Calculated properties

BAs:Be ([Be] = 10^19.25 cm⁻³, growth temperature 900 °C, anion share 1) was studied in HSE (25% exact exchange, 33% in cubic BN) defect energies in mass action (remark: an upper limit), where its log10 of the compensating charge per cm³ equals 12. Within our DFT code (r2SCAN), MoS2–WS2 alloy (25% WS2) doped with Ta to 10^20.6 cm⁻³, grown at 1100 °C, anion share 0.6 and a hydrogen partial pressure of 10^−4 bar, with a post-growth anneal at 675 °C (remark: hydrogen from H2 or its compound with the anion, whichever gives it the lower chemical potential; an upper limit) is found to have a log10 of the compensating charge per cm³ of 12. Cu2O:Li ([Li] = 10^19 cm⁻³, growth temperature 1100 °C, anion share 0.4) was studied in HSE06 defect energies in mass-action equilibrium, where its log10 of the compensating charge per cm³ equals 15.43. Within our DFT code (r2SCAN), GaAs with 50% GaP, doped with 10^17.1 cm⁻³ Be, grown at 480 °C with anion share 0.6 and 10^−3.5 bar of hydrogen, annealed at 350 °C (remark: an upper limit) is found to have a log10 of the compensating charge per cm³ of 12. Within our DFT code (r2SCAN), GaSb:Be ([Be] = 10^17.3 cm⁻³, growth temperature 500 °C, anion share 0.2) (remark: an upper limit) is found to have a log10 of the compensating charge per cm³ of 12. Within HSE (33% exact exchange) defect energies in mass action, GaP doped to 10^16.75 cm⁻³ with zinc, grown at 850 °C in 10^−1 bar of hydrogen with the anion chemical potential a fraction 0.3 of the way from the anion-poor to the anion-rich limit, and subsequently annealed at 550 °C (remark: an upper limit) is found to have a log10 of the compensating charge per cm³ of 12. Within VASP (PBEsol with hybrid band edges), MoSe2:Ti ([Ti] = 10^15.8 cm⁻³, growth temperature 1100 °C, anion share 0.7) (remark: an upper limit) is found to have a log10 of the compensating charge per cm³ of 12. the 4H polytype of SiC containing 10^17 Al dopant atoms/cm³ after growth at 1400 °C with anion share 0.7 was studied in HSE06 defect energies in mass action (remark: an upper limit), where its log10 of the compensating charge per cm³ equals 12. SnO:Li ([Li] = 10^17 cm⁻³, growth temperature 400 °C, anion share 1) was studied in VASP (PBEsol) (remark: an upper limit), where its log10 of the compensating charge per cm³ equals 12. Within VASP (PBEsol with hybrid band edges), CuAlS2:P ([P] = 10^17.2 cm⁻³, growth temperature 600 °C, anion share 0.4, Cu share 0.8) is found to have a log10 of the compensating charge per cm³ of 17.19 and a supersaturation of 0.797 eV. Within VASP (PBEsol with hybrid band edges), BP:Be ([Be] = 10^17.3 cm⁻³, growth temperature 850 °C, anion share 0.6) (remark: an upper limit) is found to have a log10 of the compensating charge per cm³ of 12. Within VASP (PBEsol), SnSe, doped with 10^18.15 cm⁻³ Na, grown at 325 °C with anion share 1 and 10^−2.5 bar of hydrogen, annealed at 275 °C (remark: an upper limit) is found to have a log10 of the compensating charge per cm³ of 12.